First-principles data

[WC] Ti2AlC MAX phase, (0001) plane strained biaxially by -1.5%: DOS within ~0.2 eV of E_F = 0.357 states/eV per atom